DFT results

We ran r²SCAN on HfZr$_{2}$NbO (P4/mmm, no. 123) and found that its density of states at the Fermi level with spin-orbit coupling is 0.55 per eV per atom and its spin-orbit-corrected cohesive energy E$_{coh}$ is 6.39 eV/atom.

When SrAu4Sn (F-43m) is calculated with r²SCAN, the density of states at the Fermi level with spin-orbit coupling is 0.23 per eV per atom.